First-principles data

With DFT-LDA, we obtain for ordered Mg₀.₅Cd₀.₂₅Hg₀.₂₅Te (Pm, #6) an electron effective mass of 0.09 m_e.
Calculations on S on O's site next to Sn on Hf's site in monoclinic HfO2 (P21/c) with hybrid DFT (HSE06) (remark: S_O–Sn_Hf(+8) has rearranged away from the named sites; the host may rearrange around S_O–Sn_Hf(+8); S_O–Sn_Hf(+8) may not be converged; S_O(+8) may not be converged; a level of S_O–Sn_Hf may be missing) yield a binding energy (positive if they attract) (S_O(+8) + Sn_Hf(0) → S_O–Sn_Hf(+8)) of 0.05 eV.
With hybrid DFT (HSE06), we obtain for NiPdCo₃ (R3m, #160) (remark: doubtful: the run may have ended in a false, metastable or unconverged electronic or spin state) a density of states within about 0.2 eV of the Fermi level of 0.499 states/eV per atom, a spin polarisation near the Fermi level of -55.87 % and a largest spin moment on one atom of 2.110 μB.
With r2SCAN+U, we obtain for Ba2NiRuO6 (P63/mmc) a magnetic moment of 0.00 μB/atom.